PET-OMat-S (machine-learned potential) predicts that Co₃Ag (space group #47) has a conventional cell volume (4 atoms) of 50.94 Å³. r2SCAN+rVV10 predicts that pyrite-type CoPS has a conventional cell volume (12 atoms) of 156.6 Å³ and a volume per atom of 13.05 Å³. r²SCAN predicts that K₂Mn(SO₄)₂·2H₂O (space group #2) has a cell volume V of 448.4 Å³ and a number of atoms in the cell of 38. r²SCAN gives Cs₂Sr₄BiSbO₁₀ (space group #12) a cell volume (36 atoms) of 617.4 Å³. PET-MAD-S 1.6+D3(BJ) (machine-learned potential) gives RbZnP (space group P63/mmc) a cell volume V (6 atoms) of 151.8 Å³. PET-OMat-S (machine-learned potential) predicts that ψ-Au₃In₂ has a conventional cell volume of 110.0 Å³ and a number of formula units Z of 1. HSE gives Rb₂GeClBr₅ (space group #107) a unit cell volume of 598.2 Å³ and a number of formula units Z of 2. r²SCAN predicts that MnPtGe (space group #194) has a volume of the unit cell (Z = 2) of 93.36 Å³. HSE predicts that VCu7 (space group Fm-3m) has a unit cell volume (32 atoms) of 403.4 Å³. PET-OMAD-S (machine-learned potential) predicts that Al3AsSb2 (space group P3m1) has a unit-cell volume of 161.9 Å³ and a number of formula units Z of 1. r²SCAN gives Ca₂Ag₃Sn (space group #69) a unit cell volume (Z = 8) of 1161 Å³ and a volume per atom of 24.19 Å³. HSE12s predicts that Nb2W3Mo4 (space group P-3m1) has a conventional cell volume (9 atoms) of 143.3 Å³. r2SCAN+rVV10 gives Y₂Cu₂Ge₃ (space group #63) a conventional cell volume (28 atoms) of 502.9 Å³. GGA-PBEsol predicts that AuCd₂GaTe₄ (space group #121) has a volume of the conventional unit cell of 507.8 Å³ and a number of atoms in the cell of 16. HSE06+D3(BJ) gives TiW3S4Se4 (space group P3m1) a unit-cell volume (12 atoms) of 217.8 Å³. MEAM (force field) gives Mg₇Li (space group #187) a conventional cell volume (8 atoms) of 182.2 Å³.